Computed values

Cl₂S₂Ta (No. 12)
functional: r2SCAN+rVV10
cell volume V: 429.8 Å³
number of atoms in the cell: 20
volume per atom: 21.49 Å³

Cu₆GeZn₂ (No. 2)
functional: DFT (r2SCAN)
cell volume: 110.9 Å³
number of formula units Z: 1

I₄Sc₂Te (No. 12)
functional: r2SCAN+rVV10
unit cell volume: 1017 Å³
number of atoms in the cell: 28

P₂Ru₂Yb (No. 139)
functional: hybrid DFT (HSE06)
cell volume V: 157.5 Å³
number of formula units Z: 2
volume per atom: 15.75 Å³